First-principles data

With r²SCAN+rVV10, we obtain for selenium dioxide (100) [P4$_{2}$/mbc] on top of silica(10-10) [P3$_{2}$21] a shortest distance across of 1.64 Å.
Calculations on Sn$_{2}$Sr$_{5}$ (C2/c, #15) with DFT (r2SCAN) yield a nearest neighbours (Sr–Sn) of 3.34 Å.
Calculations on LaCrP$_{2}$O$_{8}$ (P-3, #147) with r²SCAN+U yield a magnetisation of 0.24 T.
With r²SCAN+U, we obtain for Sn$_{2}$CeTlBr$_{8}$ (P2/m, #10) a volume of 37.7 Å³/atom.
With r²SCAN+rVV10, we obtain for NiSc6Br10 (P-1) a field gradient Vzz (Ni) of -1.09 ×10²¹ V/m², a field gradient's asymmetry (Ni) of 0.64, a quadrupole coupling size (Ni) of 4.26 MHz and a highest NQR line (Ni) of 2.27 MHz.
With hybrid DFT (HSE06), we obtain for thenardite (Na$_{2}$SO$_{4}$) (Fddd, #70) a computed least direct gap of 7.02 eV.
With DFT (r2SCAN), we obtain for α-Al$_{2}$O$_{3}$ (R-3c, #167) a density of 3.99 g/cm³, an energy above competing phases of -314 meV/atom and a cohesive energy of 6.45 eV/atom. Experimentally, it has a density of 3.98 g/cm³ (ceramic, sintered) and a cohesive energy of 3052 kJ/mol (α, 0 K, from formation enthalpies).
With DFT (r2SCAN), we obtain for Ni$_{9}$Lu$_{2}$Nd (R-3m, #166) a mean energy of a set of vacancies of 1.05 eV.